germanium-arsenic-selenium glass (13 at.% Ge, 47 at.% As and 40 at.% Se) by r²SCAN+rVV10 (remark: a learned potential made the glass; this method failed its lab check; its conductivities tend to be low) -> Allen–Feldman thermal conductivity κ$_{AF}$ at T = 600 K 0.154 W/(m K)